Calculated properties

- HfPt<sub>3</sub>B<sub>2</sub> (hafnium platinum boride) in P6/mmm, #191: r²SCAN unit cell volume 80.88 Å³, number of formula units Z 1
- hcp thulium: B3LYP conventional cell volume (2 atoms) 62.46 Å³
- GeMg<sub>2</sub>O<sub>8</sub>SiZn<sub>2</sub> in Cm, #8: r²SCAN unit-cell volume 301.7 Å³, number of formula units Z 2
- Mg2AlGa3Ge2N8 in Cm: PET-OMAD-S (machine-learned potential) cell volume 369.8 Å³, number of formula units Z 2
- lead chloride in Cmce, #64: rev-vdW-DF2 volume of the conventional unit cell 380.1 Å³, number of atoms in the cell 12
- Co7SnO12 in R-3: PBE+U volume of the conventional unit cell (hexagonal axes, Z = 3) 550.2 Å³, volume per atom 9.170 Å³
- Ag2HfO3 in C2/m: r²SCAN conventional cell volume 360.0 Å³, number of atoms in the cell 24
- LaPt<sub>3</sub>Al<sub>2</sub> intermetallic in P6/mmm, #191: PET-OMAD-S (machine-learned potential) unit-cell volume 107.3 Å³, number of atoms in the cell 6
- O3-NaO<sub>2</sub>Sc: HSE unit cell volume (hexagonal axes) 140.2 Å³, number of formula units Z 3
- LiMn3O6 in Cm: r²SCAN cell volume (Z = 2) 190.0 Å³, volume per atom 9.500 Å³
- K<sub>3</sub>Rb<sub>3</sub>S<sub>2</sub>Te<sub>4</sub> in P-62m, #189: r2SCAN+rVV10 unit cell volume (Z = 1) 484.4 Å³
- Hf<sub>2</sub>PtNiSi<sub>2</sub> (hafnium platinum nickel silicide) in R3m, #160: GGA-PBEsol volume of the unit cell (hexagonal axes, Z = 3) 308.0 Å³, volume per atom 17.11 Å³
- As<sub>2</sub>Ga<sub>3</sub>InP<sub>2</sub> in P3m1, #156: AM05 unit cell volume 185.7 Å³, number of formula units Z 1
- GeTe<sub>4</sub>Tl<sub>2</sub>U in P2/m, #10: r2SCAN+rVV10 unit cell volume (8 atoms) 266.9 Å³, volume per atom 33.36 Å³
- Li4Ba6Mg2NF17 in P4/mmm: r²SCAN volume of the unit cell (Z = 1) 395.1 Å³
- AlHfPtPd intermetallic in F-43m, #216: r²SCAN unit cell volume 261.8 Å³, number of formula units Z 4
- C14H10N6O4Zn in Cc: r2SCAN+rVV10 cell volume 1512 Å³, number of formula units Z 4
- L12 Pt<sub>3</sub>V: GGA-PBEsol unit cell volume 57.94 Å³, number of atoms in the cell 4, volume per atom 14.49 Å³
- MoSi2-type AlAu<sub>2</sub> in I4/mmm, #139: EAM (force field) unit cell volume (6 atoms) 104.2 Å³, volume per atom 17.37 Å³
- MgPt2Si2 in P4/nmm: r²SCAN unit cell volume 161.7 Å³, number of atoms in the cell 10
- scandium(III) selenide in Immm, #71: r²SCAN cell volume 245.1 Å³, number of atoms in the cell 10
- TaNbTi<sub>2</sub>Al<sub>12</sub> intermetallic in Pmmm, #47: PET-OMat-S (machine-learned potential) cell volume V 254.5 Å³, number of atoms in the cell 16
- TaNb<sub>3</sub>S<sub>8</sub> (tantalum niobium sulfide) in P2/m, #10: GFN1-xTB (tight binding) (remark: doubtful: this method may have relaxed the cell to another structure than the given one) cell volume V 196.3 Å³, number of atoms in the cell 12
- BaLaSn<sub>2</sub>N<sub>3</sub> (barium lanthanum tin nitride) in C2/m, #12: r²SCAN unit cell volume 590.2 Å³, number of formula units Z 4